Computed values

| Crystal | Symmetry | Theory | Remark | Result |
|---|---|---|---|---|
| SrGeF6 | P312 | HSE06 | - | cell volume 125.4 Å³; number of formula units Z 1 |
| Li2In2GeS6 | Cc | vdW-DF-cx | - | cell volume (Z = 4) 982.1 Å³ |
| MgNd2TiO6 | No. 14 | SevenNet-0+D3(BJ) (machine-learned potential) | - | cell volume 238.9 Å³; number of atoms in the cell 20 |
| Al3Te2Se | No. 12 | PBEsol | - | cell volume (Z = 2) 273.1 Å³; volume per atom 22.76 Å³ |
| Te2Se7 | P1 | PET-OMAD-S (machine-learned potential) | - | cell volume (9 atoms) 229.9 Å³; volume per atom 25.54 Å³ |
| IrP2 (iridium diphosphide) | No. 14 | LDA | - | cell volume 179.7 Å³; number of atoms in the cell 12 |
| NiGeF6 | No. 148 | r2SCAN+U | - | cell volume (hexagonal axes) 276.0 Å³; number of formula units Z 3; volume per atom 11.50 Å³ |
| Sb4TeS5 | Pmn21 | r2SCAN+D4 | - | cell volume (20 atoms) 549.0 Å³ |
| Ge3Si2C | No. 156 | PBEsol | - | cell volume (Z = 1) 109.3 Å³ |
| Li2Hg2PSb | No. 160 | HISS+SOC | - | cell volume (hexagonal axes) 384.4 Å³; number of formula units Z 3 |
| AgAuS | No. 63 | LDA | doubtful: it relaxed to a cell whose proportions differ from the given one's by over 8% | cell volume 219.1 Å³; number of formula units Z 4 |
| AuAgCo6In4 | No. 156 | r²SCAN | - | cell volume 186.0 Å³; number of formula units Z 1; volume per atom 15.50 Å³ |